Computed values

[DFT (r2SCAN)] Al2BeCSe2 (No. 119), temperature: 300: c-axis lattice thermal conductivity at 300 K from the Boltzmann transport equation with r2SCAN = 32.33 W/mK, r2SCAN gain in phonon thermal conductivity at 300 K with all elements monoisotopic = 16.8 %
[r2SCAN+rVV10] Rb2LaBiSe4 (P2/m): energy separation between the two highest valence bands = 0.38 eV
[DFT (r2SCAN)] Mn2YSi2C (No. 123): interband imaginary permittivity ε″ at 3 eV = 12, interband imaginary permittivity ε″ at 5 eV = 11
[r2SCAN+rVV10] PbGd2I2 (P-3m1): E above hull = 0.0 meV/atom, atomisation energy per atom = 4.13 eV per atom, ρ = 7.08 g/cc, formation energy E_f calculated with spin–orbit coupling (SOC) = -1.228 eV per atom
[r2SCAN shifted to the HSE06 gap] Y4Si3S12 (No. 161): direct absorption edge (α = 1 μm⁻¹) = 3.40 eV, calculated absorption onset energy minus bandgap = 0.33 eV, direct absorption edge (α = 10 μm⁻¹) = 3.97 eV, direct-transition absorption coefficient α(589 nm) = 0.00 per μm, ideal PCE at 0.5 μm absorber thickness (direct transitions only) = 1.6 %
[GW (G₀W₀@r2SCAN)] ordered Sn0.5Ge0.5Se2 (No. 17), SL with (m, n) = (2, 2): median energy of optical transitions = 5.824 eV
[r2SCANh] Zn2SnS4 (zinc tin sulfide) (No. 82): calculated bandgap energy = 2.61 eV
[DFT (r2SCAN)] HfTi2AlN (hafnium titanium aluminum nitride) (No. 63): average volume of hafnium atoms by Bader partitioning = 16.3 Å^3, average volume of titanium atoms by Bader partitioning = 11.6 Å^3, average volume of aluminum atoms by Bader partitioning = 22.7 Å^3, average volume of nitrogen atoms by Bader partitioning = 11.6 Å^3
[r2SCAN+rVV10 shifted to the HSE06 gap] SnSrGe2S6 (No. 15): refractive index at 589 nm in a direction 31° from the a axis = 2.71, refractive index along the b axis at 589 nm = 2.76, refractive index at 589 nm at 14° to the c axis = 3.09
[r2SCAN+rVV10] hexagonal Mg(0001) covered by cubic CoSi2(111): interfacial work of separation = 2.02 J/m^2, shortest interatomic distance across the interface = 2.58 angstrom, junction contact potential = 1.35 eV
[r2SCAN+rVV10] cubic MgAg(100) covered by cubic HfN(100): interfacial work of separation = 2.23 J/m^2, shortest interatomic distance across the interface = 2.16 angstrom, junction contact potential = -1.27 eV
[r2SCAN+SOC] Au7Ag2 (P-31m) (remark: doubtful): DOS within ~0.4 eV of EF = 0.328 states/eV per atom
[DD-RSH-CAM] HgBeTe2 (mercury beryllium telluride) (No. 122), interstitial Be (Be_i) (remark: further charges may be stable): trap level Et − Ev (0/+2) = 0.93 eV, trap depth Ec − Et (0/+2) = 1.19 eV
[hybrid DFT (HSE06)] GdPdH4 (gadolinium palladium hydride) (No. 63): calculated bandgap energy = 0.00 eV
[r2SCAN+U] KBaMnO4 (potassium barium manganese oxide) (No. 62), absolute temperature 300 K: frequency ω at which the normalized cumulative κL reaches 50% = 47 cm-1, frequency ω at which the normalized cumulative κL reaches 90% = 326 cm-1
[r2SCAN+rVV10] tetragonal ZrO2(001) covered by hexagonal ZrB2(11-20): shortest interatomic distance across the interface = 2.01 angstrom, interface dipole barrier = -0.831 eV
[DFT (r2SCAN)] C11b PdTi2: average linear thermal expansion coefficient at 300 K = 10.3 10⁻⁶/K, direction-averaged linear thermal expansivity at 300 K from a full quasi-harmonic calculation = 11.0 10⁻⁶/K, thermodynamic Gruneisen parameter (300 K) = 1.87, thermal pressure coefficient γV at 300 K = 4.6 MPa/K, ΔVZP/V_static = 0.40 % of volume
[r2SCAN+rVV10 with HSE06 band edges] ordered In0.875Al0.125As (No. 216), Mg-for-In substitution (MgIn), Wyckoff site 24g, x = 0.0, y = 0.25, z = 0.25, growth conditions minimizing the defect's E_form: defect formation energy at mid-gap = 0.52 eV
[DFT (r2SCAN)] GaZnPS (No. 160): G = 46.7 GPa, elastic modulus = 118 GPa, Poisson's ratio = 0.26, ρ = 4.12 g/cc, hydrostatic bulk modulus = 82.1 GPa, universal anisotropy index A^U = 0.61
[DFT (r2SCAN)] GaAuTeS (No. 33): ρ = 6.85 g/cc, energy above the lowest-energy combination of other phases = 119 meV/atom, atomisation energy per atom = 3.22 eV per atom
[r2SCAN+U] Cu2CdO4 (copper cadmium oxide) (No. 13): incompressibility = 80 GPa
[r2SCAN+U] Al2Fe3Si3O12 (No. 9): second-order elastic constant C44 = 95.0 GPa, second-order elastic constant C55 = 98.7 GPa, second-order elastic constant C66 = 95.0 GPa, second-order elastic constant C15 = -0.4 GPa, second-order elastic constant C25 = 0.0 GPa, second-order elastic constant C35 = -0.3 GPa
[DFT (r2SCAN)] intermetallic ZrNbCu (No. 129): incompressibility = 136 GPa
[DFT (r2SCAN)] Y2Zr3Ge4 (yttrium zirconium germanide) (No. 14): E_form = -0.98 eV per atom
[r2SCAN with spin–orbit coupling] FeIr4CuGa2 (P4/mmm): magnetocrystalline anisotropy K = -5.36 MJ/m³, E_MAE = -3.6 meV per magnetic atom, magnetic polarization J (spin only) = 0.48 T
[r2SCAN+U] V0.25Mn0.75O2 (Pnma), random alloy: ΔE_mix = -5.3 meV/atom, enthalpic interaction parameter = -0.086 eV per shared site, net spin magnetization = 0.83 Bohr magnetons per atom, ρ = 4.65 g/cc, excess volume over the linear Vegard interpolation between end members = 1.0 %
[DFT (r2SCAN)] MoTbO4F (No. 14): F 2p orbital occupancy per atom = 5.6, occupied F 2p band centre relative to the VBM = -2.34 eV
[DFT (r2SCAN)] intermetallic Ba12Pd6Au (No. 204): total DOS at the Fermi energy calculated with SOC = 0.49 per eV per atom
[hybrid DFT (HSE06)] PbMgCdCl6 (lead magnesium cadmium chloride) (No. 163): calculated smallest direct gap = 4.91 eV, calculated band gap including spin-orbit coupling = 4.08 eV, calculated min. direct gap (incl. SOC) = 4.09 eV
[DFT (LDA)] LiTaO2 (lithium tantalum oxide) (No. 194): elastic constant C13 = 54.38 GPa, elastic constant C33 = 270.6 GPa, elastic constant C44 = 70.51 GPa, VRH Poisson's ratio = 0.228, longitudinal wave velocity of the polycrystalline aggregate = 5.898 km s⁻¹, polycrystalline transverse sound velocity = 3.501 km s⁻¹
[HSE06 with spin–orbit coupling] Mo2WTe2Se4 (No. 156): a-axis electrical conductivity per relaxation time σ/τ of the undoped material at 600 K = 0.014 ×10¹⁸ per Ω m s, a-axis electrical conductivity per relaxation time σ/τ of the undoped material at 900 K = 0.18 ×10¹⁸ per Ω m s
[r2SCAN with spin–orbit coupling] HgCu2SiSe3S (No. 8) (remark: The undoped crystal's own electrons and holes change the coefficient by 10 μV/K or more up to 10¹⁹ per cm³ at 600 K and up to 10²⁰ at 900 K, and the second set's often at heavier doping and lower temperature too. Those values, of which some even have their sign reversed, hang on the gap, and on giving electrons and holes the same relaxation time. r2SCAN usually makes a gap too narrow. HSE06 gives these bands a gap of 1.05 eV): undoped electrical conductivity over relaxation time along the best-conducting direction at 300 K = 0.0019 ×10¹⁸ per Ω m s, undoped electrical conductivity over relaxation time along the best-conducting direction at 600 K = 0.17 ×10¹⁸ per Ω m s, undoped electrical conductivity over relaxation time along the best-conducting direction at 900 K = 1.0 ×10¹⁸ per Ω m s, undoped σ/τ along the second-best conducting axis at 300 K = 0.0018 ×10¹⁸ per Ω m s, undoped σ/τ along the second-best conducting axis at 600 K = 0.16 ×10¹⁸ per Ω m s, undoped σ/τ along the second-best conducting axis at 900 K = 0.91 ×10¹⁸ per Ω m s